r2SCAN meta-GGA gives rhombohedral Ca3Au4Bi (R-3m, rhombohedral) a ħω_p of 3.42 eV, an rms Fermi velocity ⟨v_F²⟩^(1/2) of 5.18 ×10⁵ m/s, a product of resistivity and mean free path of 23.1 ×10⁻¹⁶ Ω m², a ħω_p,min of 3.15 eV, a largest principal plasma frequency of 3.55 eV and a ρλ product along the best axis of 21.4 ×10⁻¹⁶ Ω m².
r2SCAN meta-GGA gives orthorhombic Ba3Ge5 (Cmcm, orthorhombic) a ħω_p of 2.18 eV, an rms Fermi velocity ⟨v_F²⟩^(1/2) of 3.50 ×10⁵ m/s, a product of resistivity and mean free path of 37.6 ×10⁻¹⁶ Ω m², a ħω_p,min of 2.09 eV, a largest principal plasma frequency of 2.35 eV and a ρλ product along the best axis of 33.1 ×10⁻¹⁶ Ω m².
r2SCAN meta-GGA gives tetragonal TiZn2Si (P4/mmm, tetragonal) a ħω_p of 5.22 eV, an rms Fermi velocity ⟨v_F²⟩^(1/2) of 7.56 ×10⁵ m/s, a product of resistivity and mean free path of 14.6 ×10⁻¹⁶ Ω m², a ħω_p,min of 4.47 eV, a largest principal plasma frequency of 5.56 eV and a ρλ product along the best axis of 13.1 ×10⁻¹⁶ Ω m².
r2SCAN meta-GGA predicts that rhombohedral La3ScIr8 (R3m, rhombohedral) has a ħω_p of 2.23 eV, an rms Fermi velocity ⟨v_F²⟩^(1/2) of 3.06 ×10⁵ m/s, a product of resistivity and mean free path of 32.1 ×10⁻¹⁶ Ω m², a ħω_p,min of 2.18 eV, a largest principal plasma frequency of 2.26 eV and a ρλ product along the best axis of 31.7 ×10⁻¹⁶ Ω m².
r2SCAN meta-GGA predicts that tetragonal V2CoIr (P4/mmm, tetragonal) has a ħω_p of 5.49 eV, an rms Fermi velocity ⟨v_F²⟩^(1/2) of 3.79 ×10⁵ m/s, a product of resistivity and mean free path of 6.74 ×10⁻¹⁶ Ω m², a ħω_p,min of 4.14 eV, a largest principal plasma frequency of 6.05 eV and a ρλ product along the best axis of 5.37 ×10⁻¹⁶ Ω m².
r2SCAN meta-GGA gives rhombohedral Ca5Al9 (R-3m, rhombohedral) a ħω_p of 3.25 eV, an rms Fermi velocity ⟨v_F²⟩^(1/2) of 4.48 ×10⁵ m/s, a product of resistivity and mean free path of 22.4 ×10⁻¹⁶ Ω m², a ħω_p,min of 1.83 eV, a largest principal plasma frequency of 3.76 eV and a ρλ product along the best axis of 17.3 ×10⁻¹⁶ Ω m².
r2SCAN+rVV10 gives monoclinic InTi5Te8 (C2/m, monoclinic) a ħω_p of 1.22 eV, an rms Fermi velocity ⟨v_F²⟩^(1/2) of 2.09 ×10⁵ m/s, a product of resistivity and mean free path of 75.3 ×10⁻¹⁶ Ω m², a ħω_p,min of 0.51 eV, a largest principal plasma frequency of 1.93 eV and a ρλ product along the best axis of 32.1 ×10⁻¹⁶ Ω m².
r2SCAN meta-GGA predicts that tetragonal V7Ir (I4/mmm, tetragonal) has a ħω_p of 5.09 eV, an rms Fermi velocity ⟨v_F²⟩^(1/2) of 3.80 ×10⁵ m/s, a product of resistivity and mean free path of 7.99 ×10⁻¹⁶ Ω m², a ħω_p,min of 4.01 eV, a largest principal plasma frequency of 5.55 eV and a ρλ product along the best axis of 6.74 ×10⁻¹⁶ Ω m².
r2SCAN meta-GGA gives monoclinic Sc4MgZr (C2/m, monoclinic) a ħω_p of 1.71 eV, an rms Fermi velocity ⟨v_F²⟩^(1/2) of 1.64 ×10⁵ m/s, a product of resistivity and mean free path of 29.7 ×10⁻¹⁶ Ω m², a ħω_p,min of 1.55 eV, a largest principal plasma frequency of 1.90 eV and a ρλ product along the best axis of 25.0 ×10⁻¹⁶ Ω m².
r2SCAN meta-GGA predicts that tetragonal PdCu3Al4 (P4/mmm, tetragonal) has a ħω_p of 5.60 eV, an rms Fermi velocity ⟨v_F²⟩^(1/2) of 9.08 ×10⁵ m/s, a product of resistivity and mean free path of 15.5 ×10⁻¹⁶ Ω m², a ħω_p,min of 4.02 eV, a largest principal plasma frequency of 6.25 eV and a ρλ product along the best axis of 12.9 ×10⁻¹⁶ Ω m².
r2SCAN meta-GGA predicts that hexagonal La2GaAl2Si (P-6m2, hexagonal) has a ħω_p of 3.69 eV, an rms Fermi velocity ⟨v_F²⟩^(1/2) of 5.53 ×10⁵ m/s, a product of resistivity and mean free path of 20.8 ×10⁻¹⁶ Ω m², a ħω_p,min of 3.13 eV, a largest principal plasma frequency of 3.94 eV and a ρλ product along the best axis of 18.6 ×10⁻¹⁶ Ω m².
r2SCAN meta-GGA gives antiperovskite MgCo3C a ħω_p of 2.31 eV, an rms Fermi velocity ⟨v_F²⟩^(1/2) of 2.39 ×10⁵ m/s and a product of resistivity and mean free path of 22.7 ×10⁻¹⁶ Ω m².
r2SCAN meta-GGA gives monoclinic SrCa3Zn (Cm, monoclinic) a ħω_p of 2.07 eV, an rms Fermi velocity ⟨v_F²⟩^(1/2) of 3.05 ×10⁵ m/s, a product of resistivity and mean free path of 39.9 ×10⁻¹⁶ Ω m², a ħω_p,min of 1.59 eV, a largest principal plasma frequency of 2.41 eV and a ρλ product along the best axis of 31.2 ×10⁻¹⁶ Ω m².
r2SCAN meta-GGA gives orthorhombic RuSb (Pnma, orthorhombic) a ħω_p of 3.76 eV, an rms Fermi velocity ⟨v_F²⟩^(1/2) of 3.26 ×10⁵ m/s, a product of resistivity and mean free path of 12.5 ×10⁻¹⁶ Ω m², a ħω_p,min of 3.09 eV, a largest principal plasma frequency of 4.55 eV and a ρλ product along the best axis of 9.16 ×10⁻¹⁶ Ω m².
r2SCAN meta-GGA predicts that orthorhombic TbOsB4 (Pbam, orthorhombic) has a ħω_p of 2.97 eV, an rms Fermi velocity ⟨v_F²⟩^(1/2) of 5.01 ×10⁵ m/s, a product of resistivity and mean free path of 29.8 ×10⁻¹⁶ Ω m², a ħω_p,min of 2.66 eV, a largest principal plasma frequency of 3.12 eV and a ρλ product along the best axis of 25.8 ×10⁻¹⁶ Ω m².
r2SCAN meta-GGA gives tetragonal Sc2Ir5AlB2 (P4/mbm, tetragonal) a ħω_p of 1.12 eV, an rms Fermi velocity ⟨v_F²⟩^(1/2) of 2.77 ×10⁵ m/s, a product of resistivity and mean free path of 130 ×10⁻¹⁶ Ω m², a ħω_p,min of 0.62 eV, a largest principal plasma frequency of 1.73 eV and a ρλ product along the best axis of 59.7 ×10⁻¹⁶ Ω m².